DFT results

rhombohedral YBiO3 in R3c, Fe(Y)
functional: r2SCAN with HSE06 band edges
remark: further charges may be stable
transition level above valence band (+2/0): 1.05 eV
transition level below conduction band (+2/0): 3.25 eV
transition level above valence band (0/-1): 2.96 eV
transition level below conduction band (0/-1): 1.34 eV
transition level above valence band (-1/-2): 3.52 eV
transition level below conduction band (-1/-2): 0.78 eV

orthorhombic YGaS3 in Ama2, V(S), on the 4b lattice site at 0.25, 0.07, 0.71
functional: r2SCAN+rVV10 with HSE06 band edges
transition level above valence band (+2/0): 1.74 eV
transition level below conduction band (+2/0): 1.10 eV
transition level above valence band (0/-1): 2.21 eV
transition level below conduction band (0/-1): 0.63 eV
transition level above valence band (-1/-2): 2.36 eV
transition level below conduction band (-1/-2): 0.48 eV

monoclinic Sr2InNbO6 in P2_1/c, N(O), 4e Wyckoff site, (x, y, z) = (0.19, 0.21, 0.46)
functional: r2SCAN with HSE06 band edges
remark: further charges may be stable
transition level above valence band (+3/+2): 1.37 eV
transition level below conduction band (+3/+2): 3.91 eV
transition level above valence band (+2/0): 1.70 eV
transition level below conduction band (+2/0): 3.57 eV
transition level above valence band (0/-1): 1.92 eV
transition level below conduction band (0/-1): 3.35 eV

triclinic Ba3(VO)2(PO4)4 in P-1, Si(V)
functional: r2SCAN with HSE06 band edges
transition level above valence band (+1/0): 0.87 eV
transition level below conduction band (+1/0): 2.35 eV
transition level above valence band (0/-1): 2.34 eV
transition level below conduction band (0/-1): 0.88 eV

triclinic CaZrGeO5 in P-1, Sb(Ge)
functional: HSE06
transition level above valence band (+1/-1): 3.45 eV
transition level below conduction band (+1/-1): 2.22 eV

rhombohedral CsPrS2 in R-3m, V(Pr)
functional: r2SCAN+rVV10 with HSE06 band edges
remark: further charges may be stable; 4f levels left out
transition level above valence band (+3/+1): 0.66 eV
transition level below conduction band (+3/+1): 2.35 eV
transition level above valence band (+1/-2): 1.30 eV
transition level below conduction band (+1/-2): 1.71 eV
transition level above valence band (-2/-3): 1.49 eV
transition level below conduction band (-2/-3): 1.52 eV

triclinic Ba(AsF6)F in P-1, F(i)
functional: HSE06
transition level above valence band (+1/0): 0.97 eV
transition level below conduction band (+1/0): 5.42 eV
transition level above valence band (0/-1): 2.14 eV
transition level below conduction band (0/-1): 4.25 eV

rhombohedral ZnAlAsSe in R3m, V(Zn)
functional: HSE06
remark: further charges may be stable
transition level above valence band (-1/-2): 1.12 eV
transition level below conduction band (-1/-2): 1.30 eV

Ba4MgSi2N6 in Fddd, Si on Mg's site
functional: r2SCAN with HSE06 band edges
remark: further charges may be stable
transition level above valence band (+2/+1): 1.66 eV
transition level below conduction band (+2/+1): 0.90 eV
transition level above valence band (+1/0): 1.71 eV
transition level below conduction band (+1/0): 0.85 eV

hafnon (hafnium silicate), (Ti(Hf)–N(O)) defect complex
functional: PBE0
remark: N_O–Ti_Hf(+4) may not be converged; the host may rearrange around N_O–Ti_Hf(+4)
transition level above valence band (+4/+3): 1.25 eV

orthorhombic bismuth selenide in Pnma, Se(Bi), Wyckoff position 4c at (0.01, 0.25, 0.17)
functional: HSE06
transition level above valence band (+1/-1): 0.74 eV
transition level below conduction band (+1/-1): 0.79 eV

tetragonal SrBe2N2 in I4/mcm, V(N)
functional: DD-RSH-CAM
remark: further charges may be stable
transition level above valence band (+3/+2): 0.92 eV
transition level below conduction band (+3/+2): 2.92 eV
transition level above valence band (+2/+1): 1.54 eV
transition level below conduction band (+2/+1): 2.30 eV
transition level above valence band (+1/0): 3.80 eV
transition level below conduction band (+1/0): 0.04 eV

hexagonal cadmium sulfide in P6_3mc, N(S), 2b position, fractional coordinates 1/3, 2/3, 0.96
functional: HSE06
transition level above valence band (+3/+2): 0.24 eV
transition level below conduction band (+3/+2): 1.93 eV
transition level above valence band (0/-1): 0.61 eV
transition level below conduction band (0/-1): 1.56 eV

Ba4B2ON4 in Cmce, Ba vacancy, site 8f at 0 0.19 0.31
functional: DD-RSH-CAM
transition level above valence band (+4/+3): 0.73 eV
transition level below conduction band (+4/+3): 4.17 eV

cubic Pb2SmAl3O8 in Pn-3m, Zr(Sm)
functional: r2SCAN with HSE06 band edges
remark: further charges may be stable; The perfect crystal gains by a distortion that a defect or a carrier set off in another calculation, so it is probably unstable at 0 K, and these numbers are for the undistorted form; 4f levels left out
transition level above valence band (+1/0): 3.46 eV
transition level below conduction band (+1/0): 0.61 eV

calcium ferrite-type magnesium aluminate in Pnma, Mg(i)
functional: HSE06
remark: further charges may be stable
transition level above valence band (+2/+1): 5.90 eV
transition level below conduction band (+2/+1): 1.23 eV

tetragonal AgGaSiSe4 in I-4, V(Ga)
functional: r2SCAN+rVV10 with HSE06 band edges
remark: further charges may be stable
transition level above valence band (+2/+1): 0.26 eV
transition level below conduction band (+2/+1): 2.38 eV
transition level above valence band (+1/-1): 0.40 eV
transition level below conduction band (+1/-1): 2.24 eV
transition level above valence band (-2/-3): 1.58 eV
transition level below conduction band (-2/-3): 1.07 eV

orthorhombic Sc(TeO3)F in Pnna, V(O), 8e Wyckoff site, (x, y, z) = (0.06, 0.55, 0.59)
functional: HSE06
transition level above valence band (+2/0): 2.30 eV
transition level below conduction band (+2/0): 2.29 eV
transition level above valence band (0/-2): 3.41 eV
transition level below conduction band (0/-2): 1.18 eV

triclinic FeSi4As4 in P1, N(As), site 1a: 0.76 0.66 0.57
functional: r2SCAN with HSE06 band edges
remark: further charges may be stable
transition level above valence band (0/-2): 1.55 eV
transition level below conduction band (0/-2): 0.20 eV

monoclinic ZrO2 in P21/c, Al on Zr's site
functional: r²SCAN
transition level above valence band (0/-1): 0.26 eV

tetragonal SrZnAsF in P4/nmm, H(i)
functional: r2SCAN with HSE06 band edges
transition level above valence band (+1/-1): 1.02 eV
transition level below conduction band (+1/-1): 0.48 eV

Ag3Cu3P2S8 in P1, Cl on S's site, site 1a at 0.4 0.5 0.78
functional: DD-RSH-CAM
remark: further charges may be stable
transition level above valence band (+1/-1): 1.49 eV
transition level below conduction band (+1/-1): 1.29 eV

anatase titanium dioxide, Ga(Ti)
functional: HSE06
transition level above valence band (+3/+2): 0.78 eV
transition level below conduction band (+3/+2): 2.89 eV

monoclinic Al2Ge2O7 in C2/c, N(O), Wyckoff position 8f (0.1, 0.08, 0.1)
functional: HSE06
transition level above valence band (0/-1): 2.74 eV
transition level below conduction band (0/-1): 2.88 eV

CdZnGe2P4 in I-4, P vacancy
functional: DD-RSH-CAM
transition level above valence band (+1/0): 0.52 eV
transition level below conduction band (+1/0): 1.40 eV
transition level above valence band (0/-1): 0.78 eV
transition level below conduction band (0/-1): 1.14 eV

4H-zinc sulfide in P6_3mc, H(i)
functional: HSE06
transition level above valence band (+1/-1): 2.26 eV
transition level below conduction band (+1/-1): 1.15 eV

a-Hf33.33O66.67, P(Hf), site-averaged
functional: r²SCAN
remark: the same calculation in HSE06 failed its lab check; a learned potential made the glass
transition level above valence band (+1/0): 3.71 eV
transition level above valence band (0/-1): 1.92 eV
transition level above valence band (+1/-1): 2.81 eV

delafossite copper scandium oxide in R-3m, Zr(Sc)
functional: DD-RSH-CAM
transition level above valence band (+1/-1): 3.54 eV
transition level below conduction band (+1/-1): 1.07 eV

GaAl4Sb5 in Imm2, Si on Al's site, site 4d at 0 0.4 0.0
functional: HSE06
remark: further charges may be stable
transition level above valence band (+1/-1): 1.49 eV
transition level below conduction band (+1/-1): 0.11 eV

cubic In4AsP3 in P-43m, H(i)
functional: r2SCAN+rVV10 with HSE06 band edges
remark: further charges may be stable
transition level above valence band (+1/-1): 1.04 eV
transition level below conduction band (+1/-1): 0.10 eV

orthorhombic Y2TiO5, Ti(Y), Wyckoff position 4c at (0.14, 0.25, 0.56)
functional: DD-RSH-CAM
transition level above valence band (+2/+1): 1.49 eV
transition level below conduction band (+2/+1): 5.42 eV
transition level above valence band (+1/0): 3.71 eV
transition level below conduction band (+1/0): 3.20 eV

gallium arsenide, (Se(As)–Se(As)) defect complex
functional: HSE06
remark: the host may rearrange around Se_As–Se_As(0); at or just beyond a band edge in HSE06
transition level above valence band (+2/0): 1.35 eV
transition level below conduction band (+2/0): 0.00 eV